Simulation summary

PBEsol+U+V run on CoMg2F6 (P42/mnm), element: Co finished: mean U by linear response = 6.73 eV, mean V to the ligands by linear response = 1.35 eV, d share of the valence-band top by PBEsol+U+V = 51 %
PBEsol+U+V run on V2Cs7I5Br6 (C2/m), element: V finished: mean U by linear response = 4.96 eV, mean V to the ligands by linear response = 0.05 eV, d share of the valence-band top by PBEsol+U+V = 0.0 %
PBEsol+U+V run on Fe3CoLi4O8 (P1), element: Fe finished: mean U by linear response = 5.98 eV, mean V to the ligands by linear response = 1.29 eV, d share of the valence-band top by PBEsol+U+V = 22 %
PBEsol+U+V run on CrGe2O6 (Amm2), element: Cr finished: mean U by linear response = 7.58 eV, mean V to the ligands by linear response = 1.39 eV, d share of the valence-band top by PBEsol+U+V = 1 %